First-principles data

Compound & Space group & Theory & Maximum static SHG coefficient for parallel polarizations [pm/V] & Static powder d$_{eff}$ [pm/V] \\
\hline
TlPS$_4$ & I$\bar{4}$ & r2SCAN, static, by perturbation theory & 118.70 & 86.88 \\